When electrons in In3SbS6 (P21/m) is calculated with HSE06+SOC, the Seebeck coefficient (1e+18 cm⁻³ doping, 300 K) is -542 μV K⁻¹, the Seebeck coefficient (1e+19 cm⁻³ doping, 300 K) is -345 μV K⁻¹, the Seebeck coefficient (1e+20 cm⁻³ doping, 300 K) is -155 μV K⁻¹ and the Seebeck coefficient (1e+21 cm⁻³ doping, 300 K) is -47 μV K⁻¹.

When holes in ScPtP (Pnma) is calculated with r²SCAN+SOC (remark: The undoped crystal's own electrons and holes change the coefficient by 10 μV/K or more up to 10²⁰ per cm³ at 300 K, up to 10²¹ at 600 K and up to 10²¹ at 900 K, and the second set's often at heavier doping and lower temperature too. Those values, of which some even have their sign reversed, hang on the overlap, and on giving electrons and holes the same relaxation time. r2SCAN can close a real gap. HSE06 gives these bands no gap), the Seebeck coefficient (1e+18 cm⁻³ doping, 300 K) is -4 μV K⁻¹, the Seebeck coefficient (1e+19 cm⁻³ doping, 300 K) is -4 μV K⁻¹, the Seebeck coefficient (1e+20 cm⁻³ doping, 300 K) is 4 μV K⁻¹ and the Seebeck coefficient (1e+21 cm⁻³ doping, 300 K) is 29 μV K⁻¹.

We ran r²SCAN+SOC on electrons in BaPbO3 (Imma) (remark: The undoped crystal's own electrons and holes change the coefficient by 10 μV/K or more up to 10¹⁸ per cm³ at 300 K, up to 10¹⁹ at 600 K and up to 10²⁰ at 900 K, and the second set's often at heavier doping and lower temperature too. Those values hang on the gap, and on giving electrons and holes the same relaxation time. r2SCAN usually makes a gap too narrow. HSE06 gives these bands a gap of 0.49 eV) and found that its Seebeck coefficient (1e+18 cm⁻³ doping, 300 K) is -386 μV K⁻¹, its Seebeck coefficient (1e+19 cm⁻³ doping, 300 K) is -220 μV K⁻¹ and its Seebeck coefficient (1e+20 cm⁻³ doping, 300 K) is -71 μV K⁻¹.

When p-type conduction in Na<sub>2</sub>LiAlP<sub>2</sub> (#64) is calculated with HSE06+SOC, the Seebeck coefficient (1e+18 cm⁻³ doping, 300 K) is 634 μV K⁻¹, the Seebeck coefficient (1e+19 cm⁻³ doping, 300 K) is 437 μV K⁻¹, the Seebeck coefficient (1e+20 cm⁻³ doping, 300 K) is 245 μV K⁻¹ and the Seebeck coefficient (1e+21 cm⁻³ doping, 300 K) is 83 μV K⁻¹.

When n-type carriers in CdGeAsP (#9) is calculated with HSE06+SOC, the Seebeck coefficient (1e+18 cm⁻³ doping, 300 K) is -175 μV K⁻¹ and the Seebeck coefficient (1e+19 cm⁻³ doping, 300 K) is -55 μV K⁻¹.

We ran r²SCAN+SOC on holes in BaTiV2O8 (P-3m1) and found that its Seebeck coefficient (1e+18 cm⁻³ doping, 300 K) is 634 μV K⁻¹, its Seebeck coefficient (1e+19 cm⁻³ doping, 300 K) is 436 μV K⁻¹, its Seebeck coefficient (1e+20 cm⁻³ doping, 300 K) is 238 μV K⁻¹ and its Seebeck coefficient (1e+21 cm⁻³ doping, 300 K) is 62 μV K⁻¹.

We ran r²SCAN+SOC on n-type carriers in Ba<sub>2</sub>Mg<sub>2</sub>As<sub>3</sub> (#12) (remark: The undoped crystal's own electrons and holes change the coefficient by 10 μV/K or more up to 10¹⁸ per cm³ at 600 K and up to 10¹⁹ at 900 K, and the second set's often at heavier doping and lower temperature too. Those values hang on the gap, and on giving electrons and holes the same relaxation time. r2SCAN usually makes a gap too narrow) and found that its Seebeck coefficient (1e+18 cm⁻³ doping, 300 K) is -529 μV K⁻¹, its Seebeck coefficient (1e+19 cm⁻³ doping, 300 K) is -331 μV K⁻¹ and its Seebeck coefficient (1e+20 cm⁻³ doping, 300 K) is -139 μV K⁻¹.

We ran r²SCAN+SOC on p-type conduction in zinc diselenite (#60) and found that its Seebeck coefficient (1e+18 cm⁻³ doping, 300 K) is 564 μV K⁻¹, its Seebeck coefficient (1e+19 cm⁻³ doping, 300 K) is 367 μV K⁻¹, its Seebeck coefficient (1e+20 cm⁻³ doping, 300 K) is 181 μV K⁻¹ and its Seebeck coefficient (1e+21 cm⁻³ doping, 300 K) is 50 μV K⁻¹.

We ran r²SCAN+SOC on holes in Cs2NaHoCl6 (Fm-3m) and found that its Seebeck coefficient (1e+18 cm⁻³ doping, 300 K) is 736 μV K⁻¹, its Seebeck coefficient (1e+19 cm⁻³ doping, 300 K) is 538 μV K⁻¹, its Seebeck coefficient (1e+20 cm⁻³ doping, 300 K) is 341 μV K⁻¹ and its Seebeck coefficient (1e+21 cm⁻³ doping, 300 K) is 150 μV K⁻¹.

We ran HSE06+SOC on n-type carriers in orthorhombic Y<sub>2</sub>TiO<sub>5</sub> and found that its Seebeck coefficient (1e+18 cm⁻³ doping, 300 K) is -657 μV K⁻¹, its Seebeck coefficient (1e+19 cm⁻³ doping, 300 K) is -459 μV K⁻¹, its Seebeck coefficient (1e+20 cm⁻³ doping, 300 K) is -260 μV K⁻¹ and its Seebeck coefficient (1e+21 cm⁻³ doping, 300 K) is -69 μV K⁻¹.

We ran HSE06+SOC on n-type carriers in CaAg<sub>2</sub>MgF<sub>6</sub> (#14) and found that its Seebeck coefficient (1e+18 cm⁻³ doping, 300 K) is -410 μV K⁻¹, its Seebeck coefficient (1e+19 cm⁻³ doping, 300 K) is -219 μV K⁻¹ and its Seebeck coefficient (1e+20 cm⁻³ doping, 300 K) is -71 μV K⁻¹.

We ran HSE06+SOC on n-type carriers in CaCu<sub>2</sub>O<sub>4</sub> (#53) and found that its Seebeck coefficient (1e+18 cm⁻³ doping, 300 K) is -701 μV K⁻¹, its Seebeck coefficient (1e+19 cm⁻³ doping, 300 K) is -503 μV K⁻¹, its Seebeck coefficient (1e+20 cm⁻³ doping, 300 K) is -308 μV K⁻¹ and its Seebeck coefficient (1e+21 cm⁻³ doping, 300 K) is -127 μV K⁻¹.

When holes in Ba4SrAu2O8 (I4/mmm) is calculated with r²SCAN+SOC, the Seebeck coefficient (1e+18 cm⁻³ doping, 300 K) is 630 μV K⁻¹, the Seebeck coefficient (1e+19 cm⁻³ doping, 300 K) is 432 μV K⁻¹, the Seebeck coefficient (1e+20 cm⁻³ doping, 300 K) is 242 μV K⁻¹ and the Seebeck coefficient (1e+21 cm⁻³ doping, 300 K) is 94 μV K⁻¹.

When n-type carriers in La<sub>2</sub>Ti<sub>3</sub>O<sub>9</sub> (#12) is calculated with HSE06+SOC, the Seebeck coefficient (1e+18 cm⁻³ doping, 300 K) is -532 μV K⁻¹, the Seebeck coefficient (1e+19 cm⁻³ doping, 300 K) is -334 μV K⁻¹, the Seebeck coefficient (1e+20 cm⁻³ doping, 300 K) is -146 μV K⁻¹ and the Seebeck coefficient (1e+21 cm⁻³ doping, 300 K) is -34 μV K⁻¹.

When n-type carriers in wolframite-type magnesium molybdate is calculated with HSE06+SOC, the Seebeck coefficient (1e+18 cm⁻³ doping, 300 K) is -580 μV K⁻¹, the Seebeck coefficient (1e+19 cm⁻³ doping, 300 K) is -383 μV K⁻¹, the Seebeck coefficient (1e+20 cm⁻³ doping, 300 K) is -197 μV K⁻¹ and the Seebeck coefficient (1e+21 cm⁻³ doping, 300 K) is -71 μV K⁻¹.

When n-type carriers in Be<sub>2</sub>SeS (#122) is calculated with HSE06+SOC, the Seebeck coefficient (1e+18 cm⁻³ doping, 300 K) is -464 μV K⁻¹, the Seebeck coefficient (1e+19 cm⁻³ doping, 300 K) is -270 μV K⁻¹, the Seebeck coefficient (1e+20 cm⁻³ doping, 300 K) is -103 μV K⁻¹ and the Seebeck coefficient (1e+21 cm⁻³ doping, 300 K) is -25 μV K⁻¹.

When n-type carriers in Ba<sub>2</sub>SiTe<sub>4</sub> (#11) is calculated with HSE06+SOC, the Seebeck coefficient (1e+18 cm⁻³ doping, 300 K) is -506 μV K⁻¹, the Seebeck coefficient (1e+19 cm⁻³ doping, 300 K) is -313 μV K⁻¹, the Seebeck coefficient (1e+20 cm⁻³ doping, 300 K) is -138 μV K⁻¹ and the Seebeck coefficient (1e+21 cm⁻³ doping, 300 K) is -22 μV K⁻¹.

We ran HSE06+SOC on p-type conduction in ZnSO<sub>4</sub>·H<sub>2</sub>O (#15) and found that its Seebeck coefficient (1e+18 cm⁻³ doping, 300 K) is 640 μV K⁻¹, its Seebeck coefficient (1e+19 cm⁻³ doping, 300 K) is 442 μV K⁻¹, its Seebeck coefficient (1e+20 cm⁻³ doping, 300 K) is 251 μV K⁻¹ and its Seebeck coefficient (1e+21 cm⁻³ doping, 300 K) is 100 μV K⁻¹.

We ran r²SCAN+SOC on n-type carriers in Ga<sub>4</sub>Sb<sub>3</sub>As (#215) (remark: The undoped crystal's own electrons and holes change the coefficient by 10 μV/K or more up to 10¹⁹ per cm³ at 300 K, up to 10¹⁹ at 600 K and up to 10¹⁹ at 900 K, and the second set's often at heavier doping and lower temperature too. Those values hang on the overlap, and on giving electrons and holes the same relaxation time. r2SCAN can close a real gap. HSE06 gives these bands a gap of 0.27 eV) and found that its Seebeck coefficient (1e+18 cm⁻³ doping, 300 K) is -17 μV K⁻¹, its Seebeck coefficient (1e+19 cm⁻³ doping, 300 K) is -71 μV K⁻¹ and its Seebeck coefficient (1e+20 cm⁻³ doping, 300 K) is -30 μV K⁻¹.

When n-type carriers in Bi<sub>7</sub>O<sub>5</sub>F<sub>11</sub> (#5) is calculated with HSE06+SOC, the Seebeck coefficient (1e+18 cm⁻³ doping, 300 K) is -605 μV K⁻¹, the Seebeck coefficient (1e+19 cm⁻³ doping, 300 K) is -407 μV K⁻¹, the Seebeck coefficient (1e+20 cm⁻³ doping, 300 K) is -216 μV K⁻¹ and the Seebeck coefficient (1e+21 cm⁻³ doping, 300 K) is -69 μV K⁻¹.

We ran r²SCAN+SOC on n-type carriers in dizinc titanate (#95) and found that its Seebeck coefficient (1e+18 cm⁻³ doping, 300 K) is -575 μV K⁻¹, its Seebeck coefficient (1e+19 cm⁻³ doping, 300 K) is -378 μV K⁻¹, its Seebeck coefficient (1e+20 cm⁻³ doping, 300 K) is -191 μV K⁻¹ and its Seebeck coefficient (1e+21 cm⁻³ doping, 300 K) is -61 μV K⁻¹.

When p-type conduction in strontium silicofluoride (#166) is calculated with HSE06+SOC, the Seebeck coefficient (1e+18 cm⁻³ doping, 300 K) is 643 μV K⁻¹, the Seebeck coefficient (1e+19 cm⁻³ doping, 300 K) is 445 μV K⁻¹, the Seebeck coefficient (1e+20 cm⁻³ doping, 300 K) is 251 μV K⁻¹ and the Seebeck coefficient (1e+21 cm⁻³ doping, 300 K) is 91 μV K⁻¹.

When n-type carriers in AgInHfS<sub>4</sub> (#74) is calculated with r²SCAN+SOC (remark: The undoped crystal's own electrons and holes change the coefficient by 10 μV/K or more up to 10¹⁸ per cm³ at 900 K, and the second set's often at heavier doping and lower temperature too. Those values hang on the gap, and on giving electrons and holes the same relaxation time. r2SCAN usually makes a gap too narrow. HSE06 gives these bands a gap of 1.55 eV), the Seebeck coefficient (1e+18 cm⁻³ doping, 300 K) is -370 μV K⁻¹, the Seebeck coefficient (1e+19 cm⁻³ doping, 300 K) is -184 μV K⁻¹, the Seebeck coefficient (1e+20 cm⁻³ doping, 300 K) is -60 μV K⁻¹ and the Seebeck coefficient (1e+21 cm⁻³ doping, 300 K) is -43 μV K⁻¹.

We ran hybrid DFT (HSE06) on holes in HoBi2O4Cl (P4/mmm) and found that its Seebeck coefficient (1e+18 cm⁻³ doping, 300 K) is 562 μV K⁻¹, its Seebeck coefficient (1e+19 cm⁻³ doping, 300 K) is 364 μV K⁻¹, its Seebeck coefficient (1e+20 cm⁻³ doping, 300 K) is 178 μV K⁻¹ and its Seebeck coefficient (1e+21 cm⁻³ doping, 300 K) is 65 μV K⁻¹.

We ran HSE06+SOC on n-type carriers in spinel magnesium gallium oxide and found that its Seebeck coefficient (1e+18 cm⁻³ doping, 300 K) is -343 μV K⁻¹, its Seebeck coefficient (1e+19 cm⁻³ doping, 300 K) is -160 μV K⁻¹ and its Seebeck coefficient (1e+20 cm⁻³ doping, 300 K) is -44 μV K⁻¹.

We ran r²SCAN+SOC on n-type carriers in TlErS<sub>2</sub> (#166) and found that its Seebeck coefficient (1e+18 cm⁻³ doping, 300 K) is -601 μV K⁻¹, its Seebeck coefficient (1e+19 cm⁻³ doping, 300 K) is -403 μV K⁻¹, its Seebeck coefficient (1e+20 cm⁻³ doping, 300 K) is -210 μV K⁻¹ and its Seebeck coefficient (1e+21 cm⁻³ doping, 300 K) is -62 μV K⁻¹.

We ran r²SCAN+SOC on electrons in the conduction band of DyRh3C (Pm-3m) (remark: The undoped crystal's own electrons and holes change the coefficient by 10 μV/K or more up to 10²¹ per cm³ at 300 K, up to 10²¹ at 600 K and up to 10²¹ at 900 K, and the second set's often at heavier doping and lower temperature too. Those values hang on the overlap, and on giving electrons and holes the same relaxation time. r2SCAN can close a real gap. In the DFT code and without spin-orbit coupling, HSE06 gives these bands no gap) and found that its Seebeck coefficient (1e+18 cm⁻³ doping, 300 K) is -10 μV K⁻¹, its Seebeck coefficient (1e+19 cm⁻³ doping, 300 K) is -10 μV K⁻¹, its Seebeck coefficient (1e+20 cm⁻³ doping, 300 K) is -10 μV K⁻¹ and its Seebeck coefficient (1e+21 cm⁻³ doping, 300 K) is -11 μV K⁻¹.

We ran r²SCAN+SOC on n-type carriers in CeHf<sub>3</sub>O<sub>8</sub> (#1) (remark: The electrons are so heavy that they may hop rather than move in bands, which the calculation assumes) and found that its Seebeck coefficient (1e+18 cm⁻³ doping, 300 K) is -810 μV K⁻¹, its Seebeck coefficient (1e+19 cm⁻³ doping, 300 K) is -612 μV K⁻¹, its Seebeck coefficient (1e+20 cm⁻³ doping, 300 K) is -413 μV K⁻¹ and its Seebeck coefficient (1e+21 cm⁻³ doping, 300 K) is -210 μV K⁻¹.

When n-type carriers in YAlTiO<sub>5</sub> (#55) is calculated with r²SCAN+SOC, the Seebeck coefficient (1e+18 cm⁻³ doping, 300 K) is -578 μV K⁻¹, the Seebeck coefficient (1e+19 cm⁻³ doping, 300 K) is -381 μV K⁻¹, the Seebeck coefficient (1e+20 cm⁻³ doping, 300 K) is -194 μV K⁻¹ and the Seebeck coefficient (1e+21 cm⁻³ doping, 300 K) is -59 μV K⁻¹.

When electrons in CsGeTaS5 (P-1) is calculated with HSE06+SOC, the Seebeck coefficient (1e+18 cm⁻³ doping, 300 K) is -534 μV K⁻¹, the Seebeck coefficient (1e+19 cm⁻³ doping, 300 K) is -336 μV K⁻¹, the Seebeck coefficient (1e+20 cm⁻³ doping, 300 K) is -143 μV K⁻¹ and the Seebeck coefficient (1e+21 cm⁻³ doping, 300 K) is -22 μV K⁻¹.

When p-type conduction in CuGe<sub>2</sub>P<sub>3</sub> (#9) is calculated with HSE06+SOC, the Seebeck coefficient (1e+18 cm⁻³ doping, 300 K) is 409 μV K⁻¹, the Seebeck coefficient (1e+19 cm⁻³ doping, 300 K) is 224 μV K⁻¹, the Seebeck coefficient (1e+20 cm⁻³ doping, 300 K) is 92 μV K⁻¹ and the Seebeck coefficient (1e+21 cm⁻³ doping, 300 K) is 30 μV K⁻¹.

When p-type conduction in Sr<sub>2</sub>CaWO<sub>6</sub> (#87) is calculated with r²SCAN+SOC, the Seebeck coefficient (1e+18 cm⁻³ doping, 300 K) is 809 μV K⁻¹, the Seebeck coefficient (1e+19 cm⁻³ doping, 300 K) is 611 μV K⁻¹, the Seebeck coefficient (1e+20 cm⁻³ doping, 300 K) is 413 μV K⁻¹ and the Seebeck coefficient (1e+21 cm⁻³ doping, 300 K) is 214 μV K⁻¹.